Computed values

- Y4TeS2 (R-3m): r2SCAN+rVV10 mean Bader atomic volume of yttrium 21.3 Å^3, mean Bader atomic volume of tellurium 37.4 Å^3, mean Bader atomic volume of sulfur 27.6 Å^3
- Nb2SeSBr2 (Imm2): r2SCAN meta-GGA mean Bader atomic volume of niobium 14.2 Å^3, mean Bader atomic volume of selenium 27.8 Å^3, mean Bader atomic volume of sulfur 24.9 Å^3, mean Bader atomic volume of bromine 30.0 Å^3
- YTi2In4 (I4/mmm): r2SCAN meta-GGA mean Bader atomic volume of yttrium 17.7 Å^3, mean Bader atomic volume of titanium 14.3 Å^3, mean Bader atomic volume of indium 26.9 Å^3
- K3Ca4F12 (Im-3): r2SCAN meta-GGA mean Bader atomic volume of potassium 19.9 Å^3, mean Bader atomic volume of calcium 11.7 Å^3, mean Bader atomic volume of fluorine 17.7 Å^3